DFT results

Within optPBE-vdW, Mg2SiSe4 (Fd-3m) is found to have a conventional cell volume (Z = 8) of 1282 Å³. Within r2SCAN meta-GGA, MoSi (P213) is found to have a volume of the unit cell of 114.7 Å³ and a number of atoms in the cell of 8. Within r2SCAN meta-GGA, TaO5As (Pnma) is found to have a volume of the conventional unit cell of 441.6 Å³ and a number of atoms in the cell of 28. Within r2SCAN+rVV10, Ir5La (P6/mmm) is found to have a unit cell volume of 105.7 Å³ and a number of formula units Z of 1. spinel mercury thioindate was studied in r2SCANh, where its unit cell volume (Z = 8) equals 1299 Å³. Within LDA+U, H4FeO2Br2 (C2/m) is found to have a unit-cell volume of 222.5 Å³ and a number of formula units Z of 2. Ge4SSe3 (P4/mmm) was studied in PET-OMat-S (machine-learned potential), where its volume of the unit cell (8 atoms) equals 176.7 Å³. tellurium-I was studied in MACE-MPA-0 (machine-learned potential) (remark: doubtful: it relaxed to a cell whose proportions differ from the given one's by over 8%), where its volume of the unit cell (3 atoms) equals 97.91 Å³. Cs2PbCl2Br2 (I4/mmm) was studied in PET-MAD-S 1.6 (machine-learned potential), where its cell volume V (14 atoms) equals 579.7 Å³. Within r2SCAN meta-GGA, barium metasilicate (P-1) is found to have a volume of the unit cell of 486.9 Å³ and a number of formula units Z of 6. Within r2SCAN meta-GGA, BiPb3Ni4Zr4 (I-42m) is found to have a cell volume V of 477.6 Å³ and a number of formula units Z of 2. SrLi2P2 (I4/mmm) was studied in r2SCAN meta-GGA, where its unit cell volume equals 185.1 Å³ and its number of atoms in the cell equals 10. Within r2SCAN meta-GGA, AlB2-type chromium diboride is found to have a unit-cell volume (3 atoms) of 23.46 Å³ and a volume per atom of 7.820 Å³. zinc-blende CdTe (F-43m) was studied in PET-OMat-S+D3(BJ) (machine-learned potential), where its unit cell volume (Z = 4) equals 277.8 Å³. hexagonal GaTe (P63/mmc) was studied in DFT-LDA, where its unit cell volume (8 atoms) equals 229.9 Å³. GeSn3Te3Se (Amm2) was studied in DFT (PBEsol), where its cell volume equals 464.5 Å³ and its number of formula units Z equals 2. Within DFT-LDA, SnK2Br4 (C2/m) is found to have a conventional cell volume (Z = 2) of 442.0 Å³. Within PET-OMAD-S (machine-learned potential), Cs2PbBr2ClI (I4mm) is found to have a volume of the conventional unit cell of 620.7 Å³ and a number of atoms in the cell of 14. Within DFT (PBEsol), TcTi2H2 (I4/mmm) is found to have a volume of the conventional unit cell of 100.0 Å³, a number of formula units Z of 2 and a volume per atom of 10.00 Å³. Li4Sr2Ba (Immm) was studied in PET-OMat-S (machine-learned potential), where its volume of the unit cell equals 534.9 Å³ and its number of formula units Z equals 2. Within r2SCAN meta-GGA, CuYBaO3 (Pnma) is found to have a cell volume of 424.1 Å³ and a number of formula units Z of 4. Within DFT-LDA, GaAlO2 (Imm2) (remark: doubtful: it relaxed to a cell whose proportions differ from the given one's by over 8%) is found to have a volume of the conventional unit cell (8 atoms) of 103.0 Å³. Within SOGGA, AgSbSe (Pnma) is found to have a unit cell volume of 336.2 Å³ and a number of atoms in the cell of 12. Al6Ir2NbTa3 (P3m1) was studied in DFT (PBEsol), where its cell volume (12 atoms) equals 182.0 Å³ and its volume per atom equals 15.17 Å³. Within r2SCAN+D3(BJ), PtHfS4 (P-3m1) is found to have a volume of the conventional unit cell of 122.9 Å³, a number of atoms in the cell of 6 and a volume per atom of 20.49 Å³. SnTiCd2O6 (R3) was studied in DFT (PBE), where its unit cell volume (hexagonal axes, 30 atoms) equals 391.7 Å³ and its volume per atom equals 13.06 Å³. Within SevenNet-l3i5 (machine-learned potential), SnCdAu10 (C2) is found to have a cell volume of 451.5 Å³ and a number of formula units Z of 2. ZrS4Cl6 (P-1) was studied in r2SCAN+rVV10, where its cell volume equals 281.6 Å³ and its number of atoms in the cell equals 11. CdIn2Se4 (I-42m) was studied in MACE-MPA-0 (machine-learned potential), where its cell volume equals 428.1 Å³, its number of formula units Z equals 2 and its volume per atom equals 30.58 Å³. Within HSE06 hybrid DFT, AuCuSc10 (I4/mmm) is found to have a cell volume (Z = 2) of 557.9 Å³. Sn4AgSb5 (I4/mmm) was studied in DFT (PBEsol), where its unit cell volume equals 541.8 Å³ and its number of atoms in the cell equals 20. Within MACE-MPA-0 (machine-learned potential), AlIn2Sb3 (Cm) is found to have a volume of the unit cell (24 atoms) of 813.4 Å³.